YScO4 (Cm), -1% biaxial strain in the (001) plane / SevenNet-0 (machine-learned potential) / strain-induced change in total energy: 1.528 meV per atom / mean in-plane normal stress in the tension-positive convention: -2.064 GPa
delafossite CuAlO2 (R-3m), +1.6% uniaxial strain along [11-20], other dimensions held / r²SCAN / strain-induced change in total energy: 2.427 meV per atom / σ (uniaxial, tension positive): 4.818 GPa
β-cristobalite SiO2 (I-42d), +4.5% shear strain between [100] and [001] / SG4 / strain-induced change in total energy: 2.416 meV per atom / shear stress: 1.242 GPa
BaWF6 (Fm-3m), +2% uniaxial strain along [001], other dimensions held / r²SCAN / strain-induced change in total energy: 3.032 meV per atom / σ (uniaxial, tension positive): 1.856 GPa
B2 RuSi, -3.6% uniaxial strain along [111] / PET-OMAD-S (machine-learned potential) / strain-induced change in total energy: 14.87 meV per atom / σ (uniaxial, tension positive): -11.63 GPa
CoPt3Al12 (P4/mmm), -2.25% biaxial strain in the (001) plane, other dimensions held / MS1 (remark: doubtful) / strain-induced change in total energy: 16.40 meV per atom
NaBO2 (Cmc21), -3% uniaxial strain along [010] / LDA (remark: doubtful: it relaxed to a cell whose proportions differ from the given one's by over 8%) / strain-induced change in total energy: 1.640 meV per atom / σ (uniaxial, tension positive): -1.278 GPa
metacinnabar (HgS), -0.5% uniaxial strain along [001] / optPBE-vdW / strain-induced change in total energy: 0.044 meV per atom / σ (uniaxial, tension positive): -0.082 GPa
Ga2Al2AsSb3 (P3m1), +2% biaxial strain in the (11-20) plane, other dimensions held / PET-MAD-S 1.6 (machine-learned potential) / strain-induced change in total energy: 8.720 meV per atom / mean in-plane normal stress in the tension-positive convention: 2.409 GPa
anatase TiO2 (I41/amd), +4.5% shear strain between [100] and [001] / GFN1-xTB (tight binding) / strain-induced change in total energy: 2.747 meV per atom / shear stress: 2.035 GPa
NaBaTiBiO6 (F-43m), +1% biaxial strain in the (001) plane, other dimensions held / r²SCAN / strain-induced change in total energy: 2.642 meV per atom / mean in-plane normal stress in the tension-positive convention: 3.529 GPa
Rb2AgLaCl6 (Fm-3m), -1.5% biaxial strain in the (110) plane / PBEsol / strain-induced change in total energy: 1.273 meV per atom / mean in-plane normal stress in the tension-positive convention: -0.469 GPa